{"compound": "Cu2AlGaO4 (copper aluminum gallium oxide)", "space_group": "#44", "method": "SevenNet-l3i5 (machine-learned potential)", "unit cell volume [Å³]": 344.6, "number of atoms in the cell": 32}
{"compound": "Ag2ZnSiO4", "space_group": "#7", "method": "r2SCAN", "unit cell volume [Å³]": 207.8, "number of formula units Z": 2, "volume per atom [Å³]": 12.99}
{"compound": "Tc2NiBe3", "space_group": "P63/mmc", "method": "r2SCAN", "unit cell volume [Å³]": 120.6, "number of atoms in the cell": 12}
{"compound": "Y2Hf4O11 (yttrium hafnium oxide)", "space_group": "#8", "method": "PBE", "unit cell volume [Å³]": 417.5, "number of formula units Z": 2}
{"compound": "Ba3HfZr2O9 (barium hafnium zirconium oxide)", "space_group": "#65", "method": "SevenNet-l3i5 (machine-learned potential)", "unit cell volume [Å³]": 456.7, "number of formula units Z": 2}
{"compound": "Sc2Bi4O9", "space_group": "C2/m", "method": "r2SCAN", "unit cell volume (Z = 2) [Å³]": 485.4, "volume per atom [Å³]": 16.18}
{"compound": "Ti9W2O24", "space_group": "C222", "method": "r²SCAN+U", "unit cell volume (Z = 2) [Å³]": 837.2, "volume per atom [Å³]": 11.96}
{"compound": "Cd3Zn3STe5", "space_group": "Cm", "method": "Stillinger-Weber (force field)", "unit cell volume [Å³]": 705.3, "number of formula units Z": 2, "volume per atom [Å³]": 29.39}
{"compound": "Sn4PN7", "space_group": "#146", "method": "r2SCAN", "unit cell volume (hexagonal axes, Z = 3) [Å³]": 438.7, "volume per atom [Å³]": 12.19}
{"compound": "Pr6Ga11NbO28", "space_group": "C2", "method": "r2SCAN", "unit cell volume [Å³]": 1189, "number of formula units Z": 2}
{"compound": "Ba3Sr", "space_group": "C2/m", "method": "r2SCAN", "unit cell volume [Å³]": 1036, "number of atoms in the cell": 16}
{"compound": "Pt3ZnSb2 (platinum zinc antimonide)", "space_group": "#63", "method": "SOGGA11", "unit cell volume [Å³]": 468.2, "number of formula units Z": 4}
{"compound": "FeCoB2 (iron cobalt boride)", "space_group": "#119", "method": "PET-OMat-S (machine-learned potential)", "unit cell volume [Å³]": 126.4, "number of formula units Z": 4}
{"compound": "Rb3Ag3As2 (rubidium silver arsenide)", "space_group": "#166", "method": "HSE06", "unit cell volume (hexagonal axes, Z = 3) [Å³]": 745.2}
{"compound": "C4H6O4", "space_group": "P21/c", "method": "HSE06+D3(BJ)", "unit cell volume (28 atoms) [Å³]": 271.2}
{"compound": "Li2Cd3H (lithium cadmium hydride)", "space_group": "#164", "method": "r2SCAN", "unit cell volume (Z = 1) [Å³]": 98.70, "volume per atom [Å³]": 16.45}